DFT results

With r²SCAN, we obtain for Ti2Ba2Te5 (space group P-1, No. 2) a cell volume (Z = 8) of 2477 Å³. With HSE, we obtain for Pd3Co (space group Pm-3m, No. 221) a cell volume (Z = 1) of 58.49 Å³.